At the DFT (r2SCAN) level, a (201)-oriented surface of La<sub>5</sub>O<sub>2</sub>NS<sub>4</sub> in C2/m (outermost layer S, subsurface O, from the bulk band edges) shows a surface ionization potential (IP) of 5.0 eV.
At the DFT (r2SCAN) level, the (010) surface of In4GaP4Sb in Imm2 (6.3 Å film) shows a surface ionization potential (IP) of 4.7 eV.
According to SCAN, the (11-20) surface of CsRhSe2 in R3m (7.8 Å film) has a surface ionization potential (IP) of 3.3 eV.
According to DFT (PBEsol), the (0001) surface of SrAg2S2 in P-3m1 (6.9 Å film) has a surface ionization potential (IP) of 4.5 eV.
At the DFT (r2SCAN) level, a (01-12)-oriented surface of ZnPdF<sub>6</sub> in R-3 (outermost layer F, subsurface 2 F, from the bulk band edges) shows a surface ionization potential (IP) of 9.7 eV.
At the r²SCAN+rVV10 level, a (10-2)-oriented surface of Bi<sub>3</sub>SbSe<sub>6</sub> in P2<sub>1</sub>/m shows a surface ionization potential (IP) of 5.4 eV.
At the DFT (r2SCAN) level, a (010)-oriented surface of rubidium metavanadate in Pbcm (22.6 Å slab) shows a surface ionization potential (IP) of 6.5 eV.
According to hybrid DFT (HSE06), the (001) surface of BaCa2Si3O9 in P-1 (ending in O over 2 O, from the bulk band edges) has a surface ionization potential (IP) of 6.6 eV.
According to HSEsol+SOC, a sheet of Hf<sub>3</sub>Zr<sub>2</sub>S<sub>2</sub>Se<sub>8</sub> in Cm (number of layers: 1) has a surface ionization potential (IP) of 6.1 eV.
At the vdW-DF2 level, the (10-10) surface of ScGaAl2O6 in P-3m1 (10.9 Å film) shows a surface ionization potential (IP) of 6.3 eV.
At the hybrid DFT (HSE06) level, a (0001)-oriented surface of theophrastite (nickel(II) hydroxide) (outermost layer H, subsurface O, from the bulk band edges) shows a surface ionization potential (IP) of 4.2 eV.
At the r²SCAN+rVV10 level, the (111) surface of LaAsTe in Pnma shows a surface ionization potential (IP) of 4.2 eV.
At the hybrid DFT (HSE06) level, a (100)-oriented surface of Ag<sub>2</sub>HgSiSe<sub>2</sub>S<sub>2</sub> in C2 (outermost layer half a plane of Ag, subsurface Se, from the bulk band edges) shows a surface ionization potential (IP) of 5.5 eV.
According to DFT (r2SCAN), a (011)-oriented surface of zinkosite (zinc sulphate) (outermost layer half a plane of ZnO<sub>2</sub>, subsurface O, from the bulk band edges) has a surface ionization potential (IP) of 8.6 eV.
According to hybrid DFT (HSE06), the (100) surface of Cu2Ge3O8 in C2/m (14.4 Å film) (remark: not the ground state) has a surface ionization potential (IP) of 7.3 eV.
According to DFT (r2SCAN), a (001)-oriented surface of InPS<sub>4</sub> in I-4 (outermost layer half a plane of In, subsurface 2 S, from the bulk band edges) has a surface ionization potential (IP) of 6.8 eV.
At the hybrid DFT (HSE06) level, the (11-20) surface of wurtsalt ZnZrN2 in P3m1 (8.2 Å film) shows a surface ionization potential (IP) of 4.9 eV.
At the DFT (r2SCAN) level, the (110) surface of Ag4SiO4 in P42/n (ending in Ag over O, from the bulk band edges) shows a surface ionization potential (IP) of 4.8 eV.
According to hybrid DFT (HSE06), a (100)-oriented surface of MgAlO(PO<sub>4</sub>) in P2<sub>1</sub>/c (outermost layer Mg, subsurface O, from the bulk band edges) has a surface ionization potential (IP) of 9.6 eV.
According to DFT (r2SCAN), a (001)-oriented surface of PdSiS<sub>3</sub> in C2/m has a surface ionization potential (IP) of 6.3 eV.
According to r²SCAN+rVV10, a (102)-oriented surface of C<sub>12</sub>H<sub>10</sub>O<sub>2</sub>PbS<sub>2</sub> in P2<sub>1</sub>/c (outermost layer H, subsurface 2 H, from the bulk band edges) has a surface ionization potential (IP) of 5.0 eV.
At the hybrid DFT (HSE06) level, a (101)-oriented surface of Cu<sub>2</sub>BeSiS<sub>4</sub> in I-42m (outermost layer half a plane of Be, subsurface S, from the bulk band edges) shows a surface ionization potential (IP) of 6.4 eV.
At the hybrid DFT (HSE06) level, the (110) surface of Cu2CdSiS2Te2 in Fmm2 (14.4 Å film) shows a surface ionization potential (IP) of 5.6 eV.
At the r²SCAN+U level, a (111)-oriented surface of Y<sub>2</sub>MnCrO<sub>6</sub> in P2<sub>1</sub>/c (outermost layer O, subsurface 2 O, O and O, from the bulk band edges) shows a surface ionization potential (IP) of 5.4 eV.